Calculated properties

formula; space group; method; result
AuCu₄In₃; P6̄m2; PET-OMat-S (machine-learned potential); "unit cell volume 145.7 Å³; number of formula units Z 1"
Ca₅Ga₂As₄; Cmce; DFT-r2SCAN; "unit cell volume (Z = 4) 1295 Å³; volume per atom 29.43 Å³"